First-principles data

1. ScCoSi2 (space group Pnma): DFT (r2SCAN) reflectance at a wavelength of 450 nm 51 %, reflectance at a wavelength of 550 nm 55 %, reflectance at a wavelength of 633 nm 54 %, reflectance at a wavelength of 650 nm 54 %